Task: estimate the r2SCAN result for Zr2TiNi2Pd2As4 in Pm.
Answer: ħω_p 1.19 eV, rms band velocity at the Fermi level 2.45 ×10⁵ m/s, ρ0λ product 92.6 ×10⁻¹⁶ Ω m², minimum plasma frequency 1.08 eV, largest principal value of ωp 1.35 eV and electrical resistivity times electron mean free path (ρ·λ) for transport along the best axis 73.8 ×10⁻¹⁶ Ω m²